Calculated properties

ZnPtO3 (space group R3c, #161)
functional: r²SCAN
volume of the conventional unit cell (hexagonal axes): 317.4 Å³
number of atoms in the cell: 30

GaP
functional: GGA-PBEsol
unit cell volume: 160.6 Å³
number of atoms in the cell: 8

Ba3US7 (space group Imm2)
functional: r²SCAN
unit cell volume: 615.6 Å³
number of atoms in the cell: 22

SrFeBi2O6 (space group R3, #146)
functional: GGA-PBEsol
cell volume (hexagonal axes): 434.7 Å³
number of atoms in the cell: 30

CSi3 (space group P3m1, #156)
functional: r²SCAN
conventional cell volume (8 atoms): 117.8 Å³
volume per atom: 14.73 Å³

monoclinic HfO2
functional: GGA-PBE
cell volume V (12 atoms): 137.6 Å³

Ba2BiCoO5 (space group Cmc2_1, #36)
functional: r2SCAN+U
unit cell volume: 625.7 Å³
number of formula units Z: 4

MgB2 (space group Cmmm, #65)
functional: r²SCAN
unit cell volume (6 atoms): 57.07 Å³
volume per atom: 9.512 Å³

KCoO4 (space group I4_1/a, #88)
functional: AM05
cell volume (Z = 4): 395.5 Å³

Cd3Zn2Se2Te3 (space group R3m)
functional: GGA-PBEsol
unit cell volume (hexagonal axes): 877.1 Å³
number of atoms in the cell: 30

TiTaSiGe (space group Pmm2)
functional: PET-OMAD-S (machine-learned potential)
volume of the conventional unit cell (8 atoms): 124.7 Å³

ThHfN2Te (space group I4mm, #107)
functional: HSE
unit cell volume: 194.9 Å³
number of atoms in the cell: 10
volume per atom: 19.49 Å³